DFT results

Within r²SCAN+rVV10, recoil-free γ-ray resonance absorption by osmium-189 in La₆OsCl₁₀ (#2) is found to have an Os isomer shift relative to a ¹⁸⁹Ir source of -3.04 mm/s.

The 189Os Mössbauer spectrum of KOsF8 (P4/nmm) was studied in r2SCAN, where its Os isomer shift relative to a ¹⁸⁹Ir source equals -1.24 mm/s.

Recoil-free γ-ray resonance absorption by osmium-189 in potassium osmate(VI) (#12) was studied in r2SCAN, where its Os isomer shift relative to a ¹⁸⁹Ir source equals -1.54 mm/s.